Q: What does r²SCAN with HSE06 band edges give for interstitial H (H_{i}) in monoclinic CdGeAsP (space group Cc, no. 9) (remark: further charges may be stable)?
A: The charge-state transition level (1+/1−) referenced to the VBM is 0.95 eV and the charge-state transition level (1+/1−) under the CBM is 0.07 eV.

Task: estimate the HSE06 result for N at the O position (N_{O}) in Aurivillius-phase Nb2Bi2SrO9 (space group Cmc2_1, no. 36) (site 8b at 0.08 0.48 0.2) (remark: further charges may be stable).
Answer: charge-state transition level (3+/2+) referenced to the VBM 1.29 eV, charge-state transition level (3+/2+) under the CBM 2.35 eV, charge-state transition level (2+/1−) referenced to the VBM 1.43 eV and charge-state transition level (2+/1−) under the CBM 2.20 eV

Task: estimate the DD-RSH-CAM result for a Si self-interstitial (Si_{i}) in zircon-type ZrSiO4 (remark: further charges may be stable).
Answer: charge-state transition level (4+/2+) referenced to the VBM 5.26 eV, charge-state transition level (4+/2+) under the CBM 2.76 eV, charge-state transition level (2+/0) referenced to the VBM 5.83 eV, charge-state transition level (2+/0) under the CBM 2.19 eV, charge-state transition level (0/2−) referenced to the VBM 6.54 eV and charge-state transition level (0/2−) under the CBM 1.48 eV

Q: What does r²SCAN with HSE06 band edges give for a Br vacancy defect (Vac_{Br}) in orthorhombic La2NBr2F (space group Ibam, no. 72)?
A: The charge-state transition level (1+/0) referenced to the VBM is 3.09 eV and the charge-state transition level (1+/0) under the CBM is 0.68 eV.

Task: estimate the r²SCAN with HSE06 band edges result for a Ga vacancy defect (Vac_{Ga}) in cubic ordered In0.75Ga0.25P (space group P-43m, no. 215).
Answer: charge-state transition level (3+/1+) referenced to the VBM 0.23 eV, charge-state transition level (3+/1+) under the CBM 1.34 eV, charge-state transition level (1+/3−) referenced to the VBM 1.04 eV and charge-state transition level (1+/3−) under the CBM 0.53 eV

Q: What does HSE06 give for an In self-interstitial (In_{i}) in chalcopyrite InAgTe2?
A: The charge-state transition level (1+/0) referenced to the VBM is 0.99 eV and the charge-state transition level (1+/0) under the CBM is 0.00 eV.

Task: estimate the r2SCAN result for Al at the Y position complexed with N at the O position (Al_{Y}–N_{O}) in C-type Y2O3.
Answer: charge-state transition level (4+/3+) referenced to the VBM 0.36 eV, charge-state transition level (3+/2+) referenced to the VBM 0.91 eV, charge-state transition level (2+/0) referenced to the VBM 1.41 eV and charge-state transition level (0/1−) referenced to the VBM 2.05 eV

Q: What does r²SCAN with HSE06 band edges give for a Mg vacancy defect (Vac_{Mg}) in MgSiO3 orthopyroxene (site 8c at 0.14 0.12 0.51)?
A: The charge-state transition level (1−/2−) referenced to the VBM is 2.93 eV and the charge-state transition level (1−/2−) under the CBM is 3.84 eV.

Task: estimate the r²SCAN+rVV10 with HSE06 band edges result for La at the Sr position (La_{Sr}) in orthorhombic antiperovskite Sr3SiO (site 4c at 0.01 0.25 0.06).
Answer: charge-state transition level (1+/0) referenced to the VBM 0.70 eV and charge-state transition level (1+/0) under the CBM 0.01 eV

Q: What does DD-RSH-CAM give for Sn at the In position (Sn_{In}) in cubic In2Ca3Si3O12 (space group Ia-3d, no. 230)?
A: The charge-state transition level (1+/1−) referenced to the VBM is 6.23 eV and the charge-state transition level (1+/1−) under the CBM is 1.29 eV.

Task: estimate the HSE06 result for an O vacancy defect (Vac_{O}) in monoclinic MoLiRbO4 (space group Cc, no. 9).
Answer: charge-state transition level (2+/0) referenced to the VBM 3.18 eV and charge-state transition level (2+/0) under the CBM 2.96 eV

Q: What does r²SCAN with HSE06 band edges give for interstitial S in defect chalcopyrite ZnGa2S4 (space group I-4)?
A: The charge-state transition level (2+/1+) referenced to the VBM is 0.83 eV, the charge-state transition level (2+/1+) under the CBM is 2.71 eV, the charge-state transition level (1+/0) referenced to the VBM is 0.87 eV, the charge-state transition level (1+/0) under the CBM is 2.68 eV, the charge-state transition level (0/2−) referenced to the VBM is 3.26 eV and the charge-state transition level (0/2−) under the CBM is 0.28 eV.